Calculated properties

B2PSb [R3m, no. 160]
functional: GLLB-SC
computed smallest direct gap: 1.754 eV

AuAgCs2Cl5F [Fmm2, no. 42]
functional: hybrid DFT (HSE06)
computed smallest direct gap: 2.127 eV

C8H16N2O8S2 [P-1, no. 2], pressurized to 6 GPa
functional: HSE06+D3
computed smallest direct gap: 4.320 eV

HfCd4GeO8 [C2/m, no. 12], lattice fixed to that of Zn4HfGeO8
functional: DFT (PBEsol)
computed smallest direct gap: 1.111 eV